{"compound": "SnAgAsTe₃", "space_group": "P2₁/m", "method": "HSE06 with spin–orbit coupling", "ratio of electrical conductivity to relaxation time along the highest-conductivity axis at 300 K without doping [×10¹⁸ per Ω m s]": 0.00022, "ratio of electrical conductivity to relaxation time along the highest-conductivity axis at 600 K without doping [×10¹⁸ per Ω m s]": 0.11, "ratio of electrical conductivity to relaxation time along the highest-conductivity axis at 900 K without doping [×10¹⁸ per Ω m s]": 1.1, "σ/τ (no doping, second principal direction, T = 300 K) [×10¹⁸ per Ω m s]": 0.00018, "σ/τ (no doping, second principal direction, T = 600 K) [×10¹⁸ per Ω m s]": 0.099, "σ/τ (no doping, second principal direction, T = 900 K) [×10¹⁸ per Ω m s]": 0.97}